First-principles data

With r2SCAN+U, we obtain for cubic Sr4Ta3VO12 [Im-3m, #229] an unsigned quadrupole coupling constant (QCC) of Ta of 1814 MHz, a highest NQR transition frequency for Ta of 389 MHz and a vanadium electric field gradient (Vzz) of 0.00 ×10²¹ V/m².